- Tl2YNpCl8 in P2/m: r2SCAN+U size of the spin moment per neptunium atom with spin-orbit interaction included 3.55 μB, total m_s (with SOC) 3.88 μB per formula unit
- C₂₀H₁₄F₄O₄ in P1̄, no. 2: r2SCAN+rVV10 effective electron mass at 4° to the a direction 3.5 m₀, electron effective mass at 5° from the b axis 23 m₀
- HfAuCu₄ in F4̄3m, no. 216, at 2 GPa: DFT (PBEsol) lowest zone-center optical phonon frequency (negative if imaginary) 106.1 cm⁻¹
- K4SiGeSb4 in I222: hybrid DFT (HSE06) calculated lowest direct band-gap energy E_dir 1.033 eV
- NiAlON in P4/nmm, no. 129: DFT (r2SCAN) C_abs/V of a small sphere in water (400–700 nm) 19 μm²/μm³, C_abs/V of a small sphere in water (700–1350 nm) 8.0 μm²/μm³
- amorphous Hf88Ta12 oxide: r2SCAN with HSE06's shift (remark: a learned potential made the glass) calculated optical gap E_opt from Tauc extrapolation 5.011 eV, real part of the refractive index at 633 nm 2.108
- SrEuH₂I₂ in P4mm, no. 99: r2SCAN+rVV10 mean Sr Bader volume 19.1 Å³, mean Eu Bader volume 21.0 Å³, mean H Bader volume 11.1 Å³, mean I Bader volume 44.7 Å³
- LaY₃Co₂ in C2/m, no. 12: DFT (r2SCAN) local magnetic moment on La 0.09 μB
- Pt₂InBi₂ in P2₁/m, no. 11: DFT (r2SCAN) Drude plasma energy ħΩ_p 3.96 eV, √⟨v_F²⟩ 6.47 ×10⁵ m/s, ρ_0 × λ 21.2 ×10⁻¹⁶ Ω m², minimum unscreened plasma frequency 3.08 eV, largest principal plasma frequency 4.88 eV, resistivity–mean free path product along the best axis 13.9 ×10⁻¹⁶ Ω m²
- Li₂LuBiTe₄ in P2/m, no. 10: AM05 atomic volume 28.0 Å3/atom
- BiAlCl₆ in P2₁/c, no. 14: r2SCAN+rVV10 E_f -1.53 eV per atom
- Na2Hg2IrO6 in C2/m: DFT (r2SCAN) mean Na Bader volume 8.1 Å³, mean Hg Bader volume 23.6 Å³, mean Ir Bader volume 10.8 Å³, mean O Bader volume 15.1 Å³
- Te₀.₇₁Ge₀.₁₆Ag₀.₁₃ glass: r2SCAN with HSE06's shift (remark: a learned potential made the glass) real part of the refractive index at 1550 nm 5.002
- B₂Al₄P₅As in P3m1, no. 156, +1.5% biaxial strain in the (0001) plane, other dimensions held: DFT (PBEsol) (remark: without LO-TO splitting) ω_max(Γ) 698 cm⁻¹
- baddeleyite-type hafnia, interstitial Cu atom adjacent to a N substitutional on O: hybrid DFT (HSE06) association energy for N(O)²⁺ + Cuᵢ²⁺ -> (N(O)-Cuᵢ)⁴⁺ (energy released on pairing) -0.67 eV, association energy for N(O)⁰ + Cuᵢ²⁺ -> (N(O)-Cuᵢ)²⁺ (energy released on pairing) 0.65 eV, association energy for N(O)⁻ + Cuᵢ²⁺ -> (N(O)-Cuᵢ)⁺ (energy released on pairing) 0.63 eV, association energy for N(O)⁻ + Cuᵢ⁺ -> (N(O)-Cuᵢ)⁰ (energy released on pairing) 0.83 eV
- Y₂Rh₉B₆ in P6/mmm, no. 191: DFT (r2SCAN) (remark: metallic, and in good metals electrons carry most of the heat) electronic thermal conductivity from the Wiedemann–Franz law at 300 K 63 W/m-K, K/G 2.01, P-wave velocity V_P 6.56 km s⁻¹, shear-wave speed c_s 3.58 km s⁻¹, v_m 4.00 km s⁻¹, Debye temp. 500 K, minimum lattice thermal conductivity κ_min 1.3 W/m-K
- PbAlF₅ in I4/m, no. 87: DFT (r2SCAN) hole effective mass in the ab plane 23 m₀, hole effective mass along the c axis 2.2 m₀
- AgCdGaTe₃ in Cm, no. 8, free holes: HSE06+SOC Seebeck coefficient at 600 K and a carrier concentration of 1e+18 cm⁻³ 518 μV/K, Seebeck coefficient at 600 K and a carrier concentration of 1e+19 cm⁻³ 328 μV/K, Seebeck coefficient at 600 K and a carrier concentration of 1e+20 cm⁻³ 164 μV/K, Seebeck coefficient at 600 K and a carrier concentration of 1e+21 cm⁻³ 50 μV/K
- Na₃Er₂BiS₆ in C2/m, no. 12: DFT (r2SCAN) (remark: 4f levels left out) calculated band gap 3.14 eV
- SrSn₄Se₅ in Immm, no. 71: DFT (LDA) calculated lowest direct band-gap energy E_dir 0.244 eV
- corundum (aluminum oxide), N substitutional on O adjacent to a Mg substitutional on Al: PBE0 association energy for Mg(Al)⁰ + N(O)³⁺ -> (Mg(Al)-N(O))³⁺ (energy released on pairing) 2.05 eV, association energy for Mg(Al)⁻ + N(O)³⁺ -> (Mg(Al)-N(O))²⁺ (energy released on pairing) 1.73 eV, association energy for Mg(Al)⁻ + N(O)²⁺ -> (Mg(Al)-N(O))⁺ (energy released on pairing) 1.18 eV, association energy for Mg(Al)⁻ + N(O)⁺ -> (Mg(Al)-N(O))⁰ (energy released on pairing) 0.68 eV, association energy for Mg(Al)⁻ + N(O)⁰ -> (Mg(Al)-N(O))⁻ (energy released on pairing) 0.02 eV
- BiGaO₂(CO₃) in C2/m, no. 12: r2SCAN+rVV10 E_f -1.68 eV per atom
- Ca₂PI(101̄1) [R3̄m]/SiGe(110) [F4̄3m] stack: r2SCAN+rVV10 W_sep 0.73 J/m², shortest nearest-neighbor distance across the interface 2.37 angstrom, dipole potential step across the interface -1.94 eV
- W₂Mo₂Se₃Te₅ in Cm, no. 8: r2SCAN+rVV10 shortest center-to-vertex distance in the Mo coordination polyhedron 2.550 angstrom, maximum first-shell Mo–neighbour separation r_max 2.723 angstrom